Computed values

When titanium-site vanadium in TiCuAl<sub>5</sub> (R3m, No. 160) (substitution level 1/4) is calculated with MACE-MPA-0 (machine-learned potential), the energy of substitution is 0.2 eV.

When the W<sub>Nb</sub> defect in NbCo<sub>4</sub>Ni (F-43m, No. 216) (substitution level 1/4) is calculated with WC (remark: doubtful: it includes the strain energy of another functional's geometry), the energy of substitution is 0.9 eV.

We ran HSE on In substituting for Mg in MgLa2CBi (P4/mmm) (1 in 6) and found that its energy of substitution is 0.6 eV.

When the Ge<sub>Sn</sub> defect (site 4 of 4) in Ag<sub>9</sub>Cu<sub>3</sub>Sn<sub>4</sub> (Pm, No. 6) (substitution level 1/8) is calculated with HSE (remark: doubtful: it includes the strain energy of another functional's geometry), the energy of substitution is 0.5 eV.

We ran HSE on the Sc<sub>Ti</sub> defect in Ti<sub>3</sub>Ir<sub>2</sub>In<sub>3</sub> (P-62m, No. 189) (substitution level 1/9) and found that its energy of substitution is -0.4 eV.

When the Ni<sub>Al</sub> defect (site 3 of 3) in FeAl<sub>6</sub> (Cmcm, No. 63) (substitution level 1/24) is calculated with TM (remark: doubtful: it includes the strain energy of another functional's geometry), the energy of substitution is -0.2 eV.

We ran PET-OMat-S (machine-learned potential) on the C<sub>N</sub> defect (site 3 of 6) in ZrTiN<sub>2</sub> (P4mm, No. 99) (substitution level 1/24) and found that its energy of substitution is 1.8 eV.

We ran DFT-LDA on the Cd<sub>In</sub> defect (site 2 of 4) in HgIn<sub>4</sub>P<sub>4</sub>S (R3m, No. 160) (substitution level 1/16) (remark: doubtful: it includes the strain energy of another functional's geometry) and found that its energy of substitution is 1.1 eV.

When the As<sub>S</sub> defect (site 1 of 3) in TiPt<sub>4</sub>S<sub>3</sub>Se<sub>7</sub> (P3m1, No. 156) (substitution level 1/9) is calculated with PET-MAD-S 1.6 (machine-learned potential) (remark: doubtful: it includes the strain energy of another functional's geometry), the energy of substitution is 0.5 eV.

When the Si<sub>Ti</sub> defect in γ-TiAl (P4/mmm, No. 123) (substitution level 1/16) is calculated with SevenNet-l3i5 (machine-learned potential), the energy of substitution is 0.1 eV.

When the Al<sub>Ga</sub> defect (5-fold site) in Ba<sub>2</sub>Zn<sub>4</sub>Ga<sub>3</sub>Ge (C222, No. 21) (substitution level 1/9) is calculated with GGA-PBEsol, the energy of substitution is 0.4 eV.

When the Bi<sub>As</sub> defect in Ca<sub>2</sub>Rh<sub>2</sub>As (P-1, No. 2) (substitution level 1/6) is calculated with WC (remark: doubtful: it includes the strain energy of another functional's geometry), the energy of substitution is 1.2 eV.

When the As<sub>Ge</sub> defect (4-fold site) in Ti<sub>4</sub>Pt<sub>3</sub>NiGe<sub>4</sub> (P-4m2, No. 115) (substitution level 1/16) is calculated with r²SCAN, the energy of substitution is 0.5 eV.

We ran HSE06+D3(BJ) on Cl substituting for At (site 1 of 2) in LaFAt2 (R3m) (1 in 14) (remark: doubtful: it includes the strain energy of another functional's geometry) and found that its energy of substitution is -1.1 eV.

We ran OFR2 on In substituting for Al (next to 6 Al, 2 Ir and 5 Pd) in IrPd3Al4 (R3) (1 in 16) (remark: doubtful: it includes the strain energy of another functional's geometry) and found that its energy of substitution is 1.3 eV.

When the Cd<sub>In</sub> defect (site 1 of 2) in In<sub>4</sub>GaAl<sub>3</sub>Sb<sub>8</sub> (R3m, No. 160) (substitution level 1/8) is calculated with GGA-PBEsol, the energy of substitution is 0.4 eV.